At the r²SCAN+SOC level, free carriers (electrons) in Na₂ZnGeO₄ in Pc shows a thermopower at 900 K for a doping level of 1e+18 cm⁻³ of -514 uV/K, a thermopower at 900 K for a doping level of 1e+19 cm⁻³ of -318 uV/K and a thermopower at 900 K for a doping level of 1e+20 cm⁻³ of -140 uV/K.

At the r2SCAN meta-GGA level, Tl₃Cu₂PdF₉ in P3̄m1 shows a formation energy from the elements of -1.81 eV/atom.

According to r2SCAN meta-GGA, TiPtPb in F4̄3m has a formation energy from the elements of -0.62 eV/atom.

According to r2SCAN meta-GGA, Zr₃AsN in Cmcm has a ħω_p (intraband, unscreened) of 3.15 eV, a minimum unscreened plasma energy over polarizations of 2.33 eV, a lowest plasmon energy of 18.82 eV, a negative of the ratio of the real to the imaginary part of the permittivity at 633 nm of 0.07, a solar absorptance of an opaque sample of 44 % and a VLT (10 nm film) of 24 %.

At the HSE06 hybrid DFT level, the (110) surface of VIrCuGa in F4̄3m (film 18.9 angstroms in thickness) (remark: doubtful: it includes the strain energy of another functional's geometry) shows a surface energy of 1.99 J/m2.

According to r2SCAN meta-GGA, CaScPt₂Ga in I4̄m2 has a real part of the dielectric function at 633 nm of 0.15 and an ε2 at 633 nm of 11.

According to r2SCAN meta-GGA, Cu2ZnSiSe4 in I-42m has a refractive index for light polarized perpendicular to the c axis of 2.868 and a nc of 2.963.

According to r2SCAN meta-GGA, TiZn7 in R-3m has a formation energy from the elements of -0.06 eV/atom.

According to HSE06 hybrid DFT, GeNb₃(PO₄)₆ in R3 has a maximum absolute site-projected moment within Nb spheres of 0.44 μB.

According to r²SCAN+rVV10, ScGe₃As₅ in P3m1 has a formation energy from the elements of -0.34 eV/atom.

At the r²SCAN with the coupling to phonons level, Be₂Al in Fd3̄m (spin-orbit: if heavy) shows a r2SCAN electronic specific heat coefficient γ, including any spin-orbit correction of 3.14 mJ/(mol K²).

At the HSE06 hybrid DFT level, O on the N site in Sr₃P₆O₆N₈ in P3̄ (Wyckoff site 6g, x = 0.03, y = 0.33, z = 0.39) shows a (+/-) level relative to the valence band maximum of 3.55 eV and a (+/-) level's depth below the conduction band minimum of 2.46 eV.

According to r²SCAN+rVV10, RbTaCl₆ in R3̄m has a magnitude of the Ta quadrupole coupling constant of 52.8 MHz, a highest pure quadrupole resonance frequency of tantalum of 11.3 MHz, an EFG tensor eigenvalue Vzz for Cl of 8.46 ×10²¹ V/m², a quadrupole asymmetry parameter for chlorine of 0.25, a magnitude of the Cl quadrupole coupling constant of 16.7 MHz and a highest pure quadrupole resonance frequency of chlorine of 8.44 MHz.

At the r²SCAN+rVV10 level, Pb₃SnO in Pm3̄m (remark: doubtful: it includes the strain energy of another functional's geometry) shows a formation energy from the elements of -0.35 eV/atom.

At the r2SCAN meta-GGA level, MgV₂Pd₈ in C2/m shows an electronic density of states at the Fermi level N(EF) of 0.76 per eV per atom.

At the r²SCAN with HSE06 band edges level, Ge on Sn's site in Ta2FePtSn2 in I-42d (in the growth that favours it most) shows a formation energy (EF = Eg/2) of 0.64 eV.

At the r2SCAN meta-GGA level, ScNi₂Pt in P4/mmm shows an optical reflectivity R at 450 nm of 60 %, an optical reflectivity R at 550 nm of 64 %, an optical reflectivity R at 633 nm of 63 % and an optical reflectivity R at 650 nm of 63 %.

According to r2SCAN meta-GGA, SrTi₂Ir₂ in I4/mmm has a formation energy from the elements of -0.73 eV/atom.

According to r2SCAN meta-GGA, Cu₂MgSiSe₃S in Cm has an average vibrational frequency of the copper atoms of 116 cm-1, an average vibrational frequency of the magnesium atoms of 236 cm-1, an average vibrational frequency of the silicon atoms of 359 cm-1, an average vibrational frequency of the selenium atoms of 158 cm-1 and an average vibrational frequency of the sulfur atoms of 272 cm-1.

At the r2SCAN meta-GGA level, KLiO in F4̄3m (in the LiAgO lattice) shows a min. optical phonon freq. at Γ (imag. as negative) of 256.6 cm-1.

According to r²SCAN shifted to the HSE06 gap, CaNpO₂Br in P2₁/m has a refractive index n at 43° from [100] (λ = 589 nm) of 2.09, a 589 nm refractive index for polarization 30° off the c-axis of 2.18 and a refractive index n along [010] at λ = 589 nm of 2.20.

At the r2SCAN meta-GGA level, GaHfSbO₆ in P4₂nm shows an EFG tensor eigenvalue Vzz for Ga of 1.70 ×10²¹ V/m², a quadrupole asymmetry parameter for gallium of 0.75, a magnitude of the Ga quadrupole coupling constant of 7.05 MHz, a highest pure quadrupole resonance frequency of gallium of 3.84 MHz, an EFG tensor eigenvalue Vzz for Hf of 18.1 ×10²¹ V/m² and a quadrupole asymmetry parameter for hafnium of 0.38.

According to r2SCAN meta-GGA, MgVNi₂ in P4/mmm has an average QTAIM atomic volume of Mg of 5.9 Å³, an average QTAIM atomic volume of V of 10.0 Å³ and an average QTAIM atomic volume of Ni of 18.7 Å³.

At the r2SCAN meta-GGA level, Mo₂O₃ in R3̄c shows an average volume per atom of 10.5 Å³/atom.